Calculated properties

Crystal & Symmetry & Theory & Remark & Result \\
\hline
Al₄Cu₃NdO₁₂ & Im3̄ & r2SCAN+U & 4f moments left out & magnetic moment 0.00 μB per formula unit \\
B2 CoFe & - & BLYP & - & total spin moment per formula unit 4.45 μB \\
cubic CoSe₂ & Pa3̄ & DFT (r2SCAN) & - & magnetic moment per formula unit 1.00 μB \\
LiTa12O12 & Im-3m & DFT (r2SCAN) & - & net moment 0.00 μB/formula unit \\
NiYGe₃ & Cmmm & DFT (PBE) & - & net magnetic moment 0.00 μB/formula unit \\
CsB₂C₁₂ & P6/m & DFT (r2SCAN) & - & total spin moment per formula unit 0.00 μB \\
SnTi₂CaO₆ & Pmn2₁ & r2SCAN+rVV10 & - & total magnetic moment 0.00 μB/formula unit \\
TiRu4BeSi2 & I41/amd & DFT (r2SCAN) & - & magnetic moment per formula unit 0.00 μB \\
BaSO₄ & Cmcm & DFT (r2SCAN) & - & magnetic moment 0.00 μB per formula unit \\
MnB₄ & Pnnm & AM05 & other calculations of this phase find no net moment & total magnetic moment 0.51 μB/formula unit \\
Ac₂Ge₂Te & R3̄m & r2SCAN+rVV10 & - & net moment 0.00 μB/formula unit \\
HfTi3Mn4 & P4/mmm & DFT (r2SCAN) & - & total spin moment per formula unit 6.46 μB \\
Ta₆CN₂ & P312 & DFT (PBEsol) & - & net magnetic moment 0.00 μB per formula unit \\
SnMgP₂ & P4₁2₁2 & DFT (r2SCAN) & - & total magnetic moment 0.00 μB per formula unit \\
CoMg & Pm-3m & DFT (r2SCAN) & another spin order may be lower & net moment per formula unit 1.16 μB \\
Fe₆HfGe₆ & P6/mmm & BLYP & other calculations of this phase find no net moment & magnetic moment per formula unit 9.45 μB \\
CuCo₂Ca₂O₅ & Amm2 & v2-sregTM & another spin order may be lower & net magnetic moment 3.88 μB/formula unit \\
KTiCl3 & P1 & r2SCAN+U+rVV10 & - & total spin moment 0.00 μB per formula unit \\
GaBa₃N₃ & P2₁/c & DFT (r2SCAN) & - & magnetic moment per formula unit 0.00 μB \\
Gd3CTeBr2 & I4122 & r2SCAN+rVV10 & - & magnetic moment 21.81 μB per formula unit \\
RuO₃ & Imma & r2SCAN+rVV10 & - & magnetic moment 0.00 μB/formula unit \\
ZrICl & P21/m & HSE06+D3 & - & total spin moment per formula unit 0.00 μB \\
fct CoPt & - & WC & not the ground state & net magnetic moment per formula unit 0.00 μB \\
LiAc3Cr2O9 & C2 & r2SCAN+U & - & net moment per formula unit 0.00 μB \\
TlK₂Sb & Fm3̄m & hybrid DFT (HSE06) & - & total magnetic moment per formula unit 0.00 μB \\
antiperovskite CuCo₃N & - & LAK & - & magnetic moment per formula unit 5.22 μB \\
Mn₂Ti & P6₃/mmc & revPBE & - & net magnetic moment 0.76 μB/formula unit \\
Li4Ni3Ti3Nb2O16 & P1 & r2SCAN+U & - & total spin moment per formula unit 0.00 μB \\
MnNiO₃ & R3c & DFT (r2SCAN) & - & magnetic moment 1.0 μB/formula unit \\
VZrSnS₆ & P3m1 & DFT (LDA) & another spin order may be lower & total spin moment 1.01 μB/formula unit \\
La2Si3 & Cmcm & DFT (r2SCAN) & the magnetic order is undecided & magnetic moment per formula unit 0.19 μB \\
Bi₂Sr₂Ra₄O₁₁ & I4/mmm & DFT (r2SCAN) & - & total magnetic moment 0.00 μB/formula unit \\